{"compound": "PbSe4", "space_group": "P212121", "method": "DEVSIM on a coarser mesh, from AMSET on HSE06's bands", "NMOS drive current in the ring oscillator [μA/μm]": 680, "on-state current I_ON of the ring's p-channel transistor [μA/μm]": 604}